Calculated properties

With DFT-r2SCAN, we obtain for the (100) surface of Sc2CO (I41/amd) an Ead (intact NH3, r2SCAN) of -0.75 eV.